{"compound": "NiAs-type magnesium oxide", "space_group": "P63/mmc, #194", "measured": "MgO (rock salt, Fm-3m): density 3.579 g/cm³ (293 K, bulk density)", "method": "r2SCAN+U", "mass density [g/cm3]": 3.55}